{"formula": "CuNiFe4O8", "sg": "C2/m", "xc": "r2SCAN+U", "square root of the a-axis mean-square displacement of Fe at 298 K [Å]": 0.068, "root-mean-square displacement of iron atoms along b at 298 K [Å]": 0.063, "√⟨u_c²⟩ of Fe at 298 K [Å]": 0.067, "square root of the a-axis mean-square displacement of O at 298 K [Å]": 0.075, "root-mean-square displacement of oxygen atoms along b at 298 K [Å]": 0.072, "√⟨u_c²⟩ of O at 298 K [Å]": 0.072}
{"formula": "K2NiF4-type SrLaCoO4", "sg": "I4mm", "xc": "r2SCAN+U", "√⟨u_c²⟩ of Sr at 298 K [Å]": 0.060, "root mean square atomic displacement (Sr, ⊥ c, 298 K) [Å]": 0.072, "√⟨u_c²⟩ of La at 298 K [Å]": 0.056, "root mean square atomic displacement (La, ⊥ c, 298 K) [Å]": 0.065, "√⟨u_c²⟩ of Co at 298 K [Å]": 0.055, "root mean square atomic displacement (Co, ⊥ c, 298 K) [Å]": 0.047}
{"formula": "ZrS2 (zirconium disulfide)", "sg": "R-3m", "xc": "r2SCAN+rVV10", "√⟨u_c²⟩ of Zr at 298 K [Å]": 0.124, "root mean square atomic displacement (Zr, ⊥ c, 298 K) [Å]": 0.076, "√⟨u_c²⟩ of S at 298 K [Å]": 0.089, "root mean square atomic displacement (S, ⊥ c, 298 K) [Å]": 0.084}
{"formula": "RuSiP3O11", "sg": "R-3c", "xc": "r2SCAN", "√⟨u_c²⟩ of O at 298 K [Å]": 0.100, "root mean square atomic displacement (O, ⊥ c, 298 K) [Å]": 0.096}
{"formula": "Ba2(CO3)F2", "sg": "Pbcn", "xc": "r2SCAN", "square root of the a-axis mean-square displacement of O at 298 K [Å]": 0.118, "root-mean-square displacement of oxygen atoms along b at 298 K [Å]": 0.102, "√⟨u_c²⟩ of O at 298 K [Å]": 0.149, "square root of the a-axis mean-square displacement of F at 298 K [Å]": 0.110, "root-mean-square displacement of fluorine atoms along b at 298 K [Å]": 0.114, "√⟨u_c²⟩ of F at 298 K [Å]": 0.125}
{"formula": "YCoGe2", "sg": "Cmcm", "xc": "r2SCAN", "square root of the a-axis mean-square displacement of Ge at 298 K [Å]": 0.097, "root-mean-square displacement of germanium atoms along b at 298 K [Å]": 0.078, "√⟨u_c²⟩ of Ge at 298 K [Å]": 0.079}